Computed values

Q: What does DFT-r2SCAN give for cubic Tl3O4 (space group Fd-3m, No. 227)?
A: The atomic volume is 16.1 Å3/atom.

Q: What does DFT-HSE06 give for rhombohedral Tl2CdCoF6 (space group R-3m, No. 166)?
A: The theoretical minimum direct band gap is 3.97 eV and the theoretical band gap with SOC is 3.82 eV.

Q: What does DFT-r2SCAN give for BaSrY4O8 (space group Pmc21) (remark: signs depend on the cell's orientation)?
A: The r33 (ionic) is 0.63 pm/V, the r23 (ionic) is -0.35 pm/V, the r13 (ionic) is 0.11 pm/V, the r51 (ionic) is 0.06 pm/V and the r42 (ionic) is -0.03 pm/V.

Q: What does MACE-MPA-0 (machine-learned potential) give for Hf3NbAl2 (space group P-3m1)?
A: The lowest ω_opt(Γ) (< 0 if imaginary) is 59.66 cm⁻¹.

Q: What does DFT-r2SCAN give for CaAg6F12 (space group P1)?
A: The principal EFG component V_zz at the Ca site is 1.90 ×10²¹ V/m², the η of the EFG at Ca is 0.16, the Ca NQCC (absolute value) is 1.87 MHz and the highest NQR transition frequency for Ca is 0.400 MHz.

Task: estimate the r²SCAN+rVV10 result for monoclinic SrLaAgTe3 (space group C2/m, No. 12).
Answer: atomic volume 33.4 Å3/atom

Q: What does DFT-r2SCAN give for monoclinic Sn15Os3O14 (space group Cm, No. 8)?
A: The theoretical electronic band gap is 1.97 eV.

Task: estimate the DFT-r2SCAN result for hexagonal LaCu6Ga4 (space group P-6m2, No. 187).
Answer: La 5d electron count per atom (filled states) 2.5, occupied La 5d band centre relative to E_F -2.32 eV, La 4f electron count per atom (filled states) 0.1, occupied La 4f band centre relative to E_F -1.96 eV, Cu 3d electron count per atom (filled states) 9.7 and occupied Cu 3d band centre relative to E_F -3.26 eV

Q: What does r²SCAN+rVV10 give for monoclinic Rb2VSe2S (space group C2/m, No. 12)?
A: The energy above the convex hull is 5 meV atom⁻¹, the energy of cohesion is 3.82 eV per atom and the theoretical density is 3.59 g/cm^3.

Q: What does HSE06 + SOC give for hole-type charge carriers in orthorhombic Ag2S3 (space group Fdd2, No. 43)?
A: The peak thermoelectric power factor per relaxation time at 300 K is 3.4 ×10¹⁰ W/(m K² s), the peak thermoelectric power factor per relaxation time at 600 K is 9.5 ×10¹⁰ W/(m K² s) and the peak thermoelectric power factor per relaxation time at 900 K is 16 ×10¹⁰ W/(m K² s).

Q: What does DFT-r2SCAN give for tetragonal Hf2Ru5InB2 (space group P4/mbm, No. 127)?
A: The (ρλ)_max (worst transport axis) is 21.4 ×10⁻¹⁶ Ω m².

Q: What does r²SCAN+rVV10 with HSE06 band edges give for Cmc21 Cs2S3(010) on I-42m Cu2ZnGeSe4(001)?
A: The VBO (Cs2S3 relative to Cu2ZnGeSe4) is 0.04 eV and the CBO (Cs2S3 relative to Cu2ZnGeSe4) is 1.66 eV.

Q: What does DFT-r2SCAN give for CsBa2ReO6 (space group R-3)?
A: The principal EFG component V_zz at the Cs site is 13.2 ×10²¹ V/m², the η of the EFG at Cs is 0.00, the Cs NQCC (absolute value) is 1.09 MHz, the highest NQR transition frequency for Cs is 0.234 MHz, the principal EFG component V_zz at the Ba site is 9.28 ×10²¹ V/m² and the η of the EFG at Ba is 0.00.

Task: estimate the DFT (LDA) result for a (110)-oriented cubic PbGe7 surface (space group P-43m, No. 215).
Answer: electron work function 4.61 eV

Q: What does DFT-r2SCAN give for monoclinic ZnTeO4 (space group P2/c, No. 13)?
A: The ∂E_g/∂p is 14.6 meV/GPa, the theoretical band gap volume deformation potential is -2.03 eV, the theoretical direct-gap volume deformation potential a_V is -2.81 eV and the bulk modulus B is 139 GPa.

Task: estimate the DFT-r2SCAN result for TlGa2Al3As6 (space group P3m1).
Answer: theoretical density 5.044 g/cm^3, mean nearest-neighbour (NN) spacing 2.477 Å, cell length a 4.061 Å, unit-cell parameter c 20.16 Å and Tl-site bond length averaged over the 4 nearest neighbours 2.626 Å

Q: What does r²SCAN+rVV10 shifted to the HSE06 gap give for monoclinic CsKHgCl4 (space group P21/m, No. 11)?
A: The index of refraction along b at a wavelength of 589 nm is 1.72, the real part of the refractive index at 589 nm with the electric field 3° off the a axis is 1.74 and the RI at 589 nm (close to the ab-plane normal) is 1.75.

Q: What does r²SCAN+rVV10 give for CaZrO3 (010) [Pnma]/Al (100) [Fm-3m] (remark: it rests on a soft mode; this method missed its lab check)?
A: The film's static dielectric constant along the surface normal is 47.2.

Task: estimate the r²SCAN+U result for monoclinic CoMnP4O12 (space group C2/c, No. 15).
Answer: maximum sphere-projected spin moment 4.22 μB and energy change from the most favourable altermagnetic order to the most favourable competing order -2.0 meV per magnetic atom

Task: estimate the DFT-r2SCAN result for Ba2Pt3AuSi4 (space group P-4m2).
Answer: absorptive part of the interband relative permittivity at 3 eV 6.6 and absorptive part of the interband relative permittivity at 5 eV 6.8

Q: What does r²SCAN+U give for monoclinic Ba2SrY2Cu2PtO10 (space group C2/m, No. 12)?
A: The principal EFG component V_zz at the Ba site is 10.7 ×10²¹ V/m², the η of the EFG at Ba is 0.15, the Ba NQCC (absolute value) is 60.9 MHz, the highest NQR transition frequency for Ba is 30.5 MHz, the principal EFG component V_zz at the Sr site is 5.24 ×10²¹ V/m² and the η of the EFG at Sr is 0.73.

Task: estimate the DFT-HSE06 result for monoclinic Sn2Zn4SSe5 (space group Cm, No. 8).
Answer: atomic volume 25.9 Å3/atom

Task: estimate the DFT-HSE06 result for a neutral F-site vacancy (site 2 of 3) in monoclinic KFeAgF6 (space group C2, No. 5) (27-atom cell).
Answer: theoretical largest gap near E_F 2.003 eV, theoretical HOMO-LUMO energy gap ΔE_HL 2.003 eV, net magnetic moment of the simulation cell (spin only) 13 μB and max. atomic spin moment m_s 4.204 μB

Task: estimate the DFT-r2SCAN result for PtGeO4 (space group P2/m).
Answer: ∂E_g/∂p 52.8 meV/GPa, theoretical band gap volume deformation potential -12.7 eV, theoretical direct-gap volume deformation potential a_V -13.9 eV and bulk modulus B 241 GPa